1. GaAlNSb [R3m]: GGA-PBEsol unit cell volume (hexagonal axes, Z = 3) 221.8 Å³, volume per atom 18.48 Å³
2. CaAg3Au2 [Imm2]: PET-OMAD-S (machine-learned potential) unit cell volume 229.9 Å³, number of atoms in the cell 12
3. Ni2AuZn [P4/mmm]: HISS (remark: doubtful: the cell isn't fully relaxed) conventional cell volume 55.83 Å³, number of atoms in the cell 4
4. GaAlTe2 [Cm]: r²SCAN+rVV10 volume of the unit cell (24 atoms) 744.2 Å³, volume per atom 31.01 Å³
5. Au2InBi2 [P63/mmc]: MS-B86bl cell volume V (10 atoms) 259.1 Å³
6. MgAg2SnSe4 [I-42m]: GGA-PBEsol volume of the unit cell (16 atoms) 427.9 Å³
7. LaPtAuGa2 [P4/nmm]: r²SCAN conventional cell volume (10 atoms) 202.1 Å³
8. CaMgVN3 [Cc]: r²SCAN cell volume V (Z = 4) 323.0 Å³
9. Ag8Ge [I4/mmm]: GFN1-xTB (tight binding) cell volume (Z = 2) 335.2 Å³
10. CdHgSeTe [P3m1]: Stillinger-Weber (force field) volume of the conventional unit cell 122.7 Å³, number of formula units Z 1
11. MnSc2Se4 [C2/m]: r²SCAN volume of the conventional unit cell (14 atoms) 323.1 Å³, volume per atom 23.08 Å³
12. BaIn3Ge2 [C2/m]: r²SCAN volume of the conventional unit cell 660.7 Å³, number of formula units Z 4
13. IrSn2 [I4/mcm]: MACE-MPA-0 (machine-learned potential) conventional cell volume 242.6 Å³, number of atoms in the cell 12
14. Ni3Au [Imm2]: MACE-MPA-0 (machine-learned potential) volume of the unit cell (Z = 2) 102.4 Å³
15. Pb3SnCd2S6 [P-3m1]: GGA-PBEsol unit-cell volume (Z = 2) 558.8 Å³, volume per atom 23.28 Å³
16. Ta7W [Cmmm]: r²SCAN+rVV10 cell volume V 281.3 Å³, number of formula units Z 2, volume per atom 17.58 Å³